DFT results

r²SCAN run on tetragonal TiTaZn₂ (P4mm, #99) finished: E_hull = 114 meV per atom, E_coh = 4.00 eV/atom, N(EF) = 0.45 per eV per atom, Sommerfeld parameter γ from the bare DOS at EF = 4.28 mJ/(mol K²), crystal density = 9.51 g/cm^3, DFT+SOC formation energy = -0.105 eV/atom
r²SCAN+U run on ZrMoO4 (C2/m) finished: Cv(50 K) = 13.2 J/(mol K), Cv(100 K) = 42.6 J/(mol K), Cv(200 K) = 89.4 J/(mol K), Cv(298 K) = 114.0 J/(mol K), Cv(600 K) = 138.6 J/(mol K), Cv(1000 K) = 145.8 J/(mol K)